trigonal CNNbV (space group P3m1) was studied in DFT (PBE), where its cell volume per atom equals 10 Å3/atom.